cubic CoMo [Pm-3m] / DFT (PBEsol) (remark: not the ground state) / net moment per formula unit 1.88 μB
orthorhombic Br3Cs2I3Mo [Amm2] / r2SCAN+rVV10 / net moment per formula unit 0.00 μB
MnGa7Mo8O32 [Fmm2] / r2SCAN+U / net moment per formula unit 0.00 μB
rhombohedral S3SbSc [R3m] / vdW-DF-cx / net moment per formula unit 0.00 μB
monoclinic MgN3SrV [P21/c] / DFT (r2SCAN) / net moment per formula unit 0.00 μB
tetragonal FeOPdTe [P4/nmm] / PBEsol+SOC (remark: other calculations of this phase find no net moment) / net moment per formula unit 3.07 μB
cubic BeMg3Po4 [P-43m] / HSEsol / net moment per formula unit 0.00 μB
SrGeCl4 [Pmn21] / r2SCAN+rVV10 / net moment per formula unit 0.00 μB
orthorhombic As2GeTi5 [Cmcm] / DFT (r2SCAN) (remark: the magnetic order is undecided) / net moment per formula unit 0.62 μB
monoclinic molybdenum pentafluoride [C2/m] / DFT (LDA) / net moment per formula unit 0.01 μB
delafossite CuO2Y [R-3m] / r2SCAN+U / net moment per formula unit 0.00 μB
orthorhombic CaLu2O4 [Cmcm] / PBE0 / net moment per formula unit 0.00 μB
Cs2Ba2SrO4 [P-3m1] / r2SCAN+rVV10 / net moment per formula unit 0.00 μB
tetragonal EuIIn2O4 [P4/mmm] / DFT (r2SCAN) (remark: another spin order may be lower) / net moment per formula unit 6.0 μB
hexagonal FeO6Si2Sr [P63/mcm] / r2SCAN+U / net moment per formula unit 0.00 μB
tetragonal MnPd6Ti [P4/mmm] / hybrid DFT (HSE06) (remark: other calculations of this phase find no net moment) / net moment per formula unit 4.59 μB
tetragonal Al2PbTe4 [I422] / r2SCAN+rVV10 / net moment per formula unit 0.00 μB
orthorhombic Ag2BaGeSe4 [I222] / DFT (PBE) / net moment per formula unit 0.00 μB
tetragonal Cs3F5Pd [P4/mmm] / r2SCAN+rVV10 / net moment per formula unit 0.00 μB
rhombohedral MgNi4O8 [R-3m] / r2SCAN+U / net moment per formula unit 0.00 μB
AgNO3 [Ama2] / DFT (r2SCAN) / net moment per formula unit 0.00 μB
tetragonal Ag2MgSe4Si [I-42m] / HSEsol / net moment per formula unit 0.00 μB
cubic CoSrY3 [Pm-3m] / DFT (r2SCAN) / net moment per formula unit 0.00 μB
tetragonal B6BaO [P4/mmm] / DFT (r2SCAN) / net moment per formula unit 0.00 μB